| compound | space group | method | theoretical band gap [eV] |
|---|---|---|---|
| RbAgUSe3 | Cmcm, no. 63 | HSE06 | 1.87 |